Calculated properties

## Co3Ni [P63/mmc], interstitial Al
r2SCAN results
difference in total cell magnetic moment (with minus without one interstitial Al atom): 1.86 μB